First-principles data

| formula | symmetry | theory | remark | result |
|---|---|---|---|---|
| In4Te3 | #166 | PBEsol | - | conventional cell volume (hexagonal axes) 619.6 Å³; number of atoms in the cell 21; volume per atom 29.50 Å³ |
| NbRuCoAl | #47 | PET-OMat-S (machine-learned potential) | - | conventional cell volume (Z = 1) 56.76 Å³ |
| CsAuHg | Imm2 | PBE | - | conventional cell volume 412.6 Å³; number of formula units Z 4 |
| SiGe7 | P3m1 | vdW-DF2 | - | conventional cell volume 208.1 Å³; number of formula units Z 1 |
| PbCrO4 | P21/c | rev-vdW-DF2 | - | conventional cell volume 355.0 Å³; number of atoms in the cell 24 |
| YSe | P63mc | BLYP | doubtful: it relaxed to a cell whose proportions differ from the given one's by over 8% | conventional cell volume (Z = 2) 137.6 Å³ |
| HgZnVO4(OH) | #62 | r²SCAN+rVV10 | - | conventional cell volume (36 atoms) 413.3 Å³ |
| Ni3Cu3Sn2 | #166 | MACE-MPA-0 (machine-learned potential) | - | conventional cell volume (hexagonal axes) 326.5 Å³; number of formula units Z 3; volume per atom 13.60 Å³ |
| ScY2AlO6 | #146 | PBEsol | - | conventional cell volume (hexagonal axes) 359.8 Å³; number of atoms in the cell 30 |
| Mg2Sn2HgTe5 | #8 | PBEsol | - | conventional cell volume (Z = 2) 564.4 Å³ |
| MoRuSi | #216 | r2SCAN | - | conventional cell volume 193.5 Å³; number of formula units Z 4; volume per atom 16.12 Å³ |
| ordered Sb2Se0.5Te2.5 | #12 | PBEsol | - | conventional cell volume 612.4 Å³; number of atoms in the cell 20 |
| ordered LiZnAs0.5P0.5 | #115 | PBE | - | conventional cell volume 100.6 Å³; number of atoms in the cell 6 |
| Nb3WMo4 | P4/mmm | rMS-RPBEl | - | conventional cell volume (Z = 1) 130.8 Å³ |
| ordered HfSn0.5Ge0.5O4 | #65 | r2SCAN | - | conventional cell volume 277.8 Å³; number of atoms in the cell 24; volume per atom 11.57 Å³ |
| Hf3VO8 | #21 | PET-OMat-S (machine-learned potential) | - | conventional cell volume 324.0 Å³; number of atoms in the cell 24 |